Calculated properties

compound, space group, functional, result
orthorhombic As1 B1 Ga1 Sb1, Immm, PET-OMAD-S (machine-learned potential), volume of the conventional unit cell 144.4 Å³; number of atoms in the cell 8
PS, P21/c, r2SCAN+rVV10, volume of the conventional unit cell (Z = 16) 767.7 Å³
Bi3Se4Br, C2/m, r2SCAN+rVV10, volume of the conventional unit cell 921.3 Å³; number of formula units Z 4
tetragonal zinc diselenide, P-421m, r2SCAN+rVV10, volume of the conventional unit cell 144.4 Å³; number of formula units Z 2
zinc-blende SiGe, -, DFT (r2SCAN), volume of the conventional unit cell (8 atoms) 171.8 Å³
hexagonal C1 S1 Ti1 W1, P-6m2, PET-OMat-S (machine-learned potential), volume of the conventional unit cell (Z = 2) 101.4 Å³
tetragonal Co2 Ni2 Pt5, P4/mmm, DFT (r2SCAN), volume of the conventional unit cell 243.9 Å³; number of atoms in the cell 18; volume per atom 13.55 Å³
orthorhombic B1 Nb1 Ni2 O6, Pnma, hybrid DFT (HSE06), volume of the conventional unit cell (40 atoms) 389.6 Å³; volume per atom 9.740 Å³